[r2SCAN+rVV10] LiF (100) (Fm3̄m) grown on TiNiSn (100) (F4̄3m): work of separation = 0.417 J m⁻², shortest interatomic distance across the interface = 2.09 Å, interface dipole potential = -1.32 eV
[r2SCAN meta-GGA] Pu₂Pt₂In (No. 127): average Bader volume per Pu atom = 20.5 Å3, average Bader volume per Pt atom = 24.4 Å3, average Bader volume per In atom = 24.1 Å3
[r2SCAN meta-GGA] Cu13Zn3 (P-6m2): reflectance at 450 nm = 64 %, reflectance at 550 nm = 75 %, reflectance at 633 nm = 84 %, reflectance at 650 nm = 85 %
[r2SCAN+rVV10] Ca2MgSb2 (P21/c): energy above the ground-state hull = 27 meV per atom, cohesive energy per atom = 3.40 eV atom⁻¹, mass density = 3.88 g/cm³, E_form (SOC) = -1.037 eV atom⁻¹